* Gd-Sc-Cu compound GdScCu₄ in P2₁/m: r2SCAN (remark: another spin order may be lower) total magnetic moment 7.46 μB/formula unit
* ZnGeO3 in C2/m: r2SCAN total magnetic moment 0.00 μB/formula unit
* Fr₃Sb₂Cl₉ in R3m: r2SCAN+rVV10 total magnetic moment 0.00 μB/formula unit
* Au-Tl compound AuTl in Fm3̄m: r2SCAN+rVV10 total magnetic moment 0.00 μB/formula unit
* rubidium lithium vanadium oxide (RbLi₆VO₆) in R3̄m: PBE+U total magnetic moment 0.00 μB/formula unit
* Ce-Gd-Au compound CeGd₂Au₂ in Pbam: r2SCAN total magnetic moment 0.00 μB/formula unit
* Mn-Ag compound MnAg₃ in Pm3̄m: HSE06 (remark: not the ground state) total magnetic moment 4.77 μB/formula unit
* Ni2PdF8 in C2/m: r2SCAN+U total magnetic moment 0.00 μB/formula unit
* Cs₂VTeSe₂ in C2/m: r2SCAN+rVV10 total magnetic moment 0.00 μB/formula unit
* La-Ir-Cd compound La₃IrCd₃ in R3̄: r2SCAN total magnetic moment 0.00 μB/formula unit
* CdMnGeO5 in C2/c: r2SCAN (remark: another spin order may be lower) total magnetic moment 3.00 μB/formula unit
* rock-salt thallium monoiodide: r2SCAN+rVV10 total magnetic moment 0.00 μB/formula unit
* strontium palladium germanide (SrPd₅Ge₂) in Immm: r2SCAN total magnetic moment 0.00 μB/formula unit
* nickel copper silicide (Ni₅CuSi₂) in P4/mmm: PBE total magnetic moment 0.00 μB/formula unit
* sodium plutonium tantalum sulfide (Na₃Pu₃TaS₈) in R3̄m: r2SCAN total magnetic moment 16.00 μB/formula unit
* VTaO4 in Cmc21: BLYP (remark: another spin order may be lower) total magnetic moment 2.00 μB/formula unit
* CsMgH3 in Pmmn: r2SCAN total magnetic moment 0.00 μB/formula unit
* Nd-Mg-Ru compound Nd₂Mg₂Ru in I4/mmm: PBE (remark: 4f moments left out) total magnetic moment 0.00 μB/formula unit
* C₄H₁₀Cl₂FeN₂ in C2/c: r2SCAN+rVV10 total magnetic moment 4.00 μB/formula unit
* MgNiO₂(OH)₂ in P2₁/c: r2SCAN+rVV10 total magnetic moment 0.00 μB/formula unit
* MnFe2Rh3 in P-3m1: r2SCAN total magnetic moment 13.83 μB/formula unit
* HgMnFeO4 in Pc: r2SCAN total magnetic moment 0.00 μB/formula unit
* breithauptite (NiSb) in P63/mmc: r2SCAN total magnetic moment 0.00 μB/formula unit
* CrFe4Pt in F-43m: r2SCAN+rVV10 total magnetic moment 15.27 μB/formula unit